First-principles data

Ni23B6 in #225; r2SCAN; conventional cell volume 1104 Å³; number of formula units Z 4
AgInSe2 (AISe) in #31; PET-OMat-S (machine-learned potential); conventional cell volume (8 atoms) 234.7 Å³; volume per atom 29.34 Å³
Cu3V2Sb4 in #194; PBE; conventional cell volume 338.0 Å³; number of formula units Z 2
Pt4BC in I4/mmm; PET-OMat-S (machine-learned potential); conventional cell volume (12 atoms) 157.3 Å³
Hf4NiGa in #97; PBEsol; conventional cell volume 217.9 Å³; number of atoms in the cell 12
NaTlBi2 in #123; r2SCAN; conventional cell volume (4 atoms) 120.0 Å³
NaCsSeO4 in #82; SevenNet-0 (machine-learned potential); conventional cell volume 339.0 Å³; number of atoms in the cell 14; volume per atom 24.22 Å³
Sb6TeSe3 in Pm; SG4; conventional cell volume 273.0 Å³; number of atoms in the cell 10
half-Heusler MgAuSn in #216; MACE-MPA-0 (machine-learned potential); conventional cell volume (Z = 4) 276.1 Å³; volume per atom 23.01 Å³
YScO3 (yttrium orthoscandate) in #62; PBE; conventional cell volume 250.3 Å³; number of atoms in the cell 20
HfZr2N in #71; PET-OMAD-S (machine-learned potential); conventional cell volume 139.9 Å³; number of formula units Z 2
IrCoNi2Si8 in P2/m; PBE; conventional cell volume 165.6 Å³; number of formula units Z 1; volume per atom 13.80 Å³